Y2B3C [Pmm2] by DFT (r2SCAN) -> Bader partial charge averaged over Y sites 1.51 e, Bader partial charge averaged over B sites -0.35 e, Bader partial charge averaged over C sites -1.97 e